First-principles data

Li5B2H2 (P-6m2) by r²SCAN -> average volume per atom 11.7 Å³/atom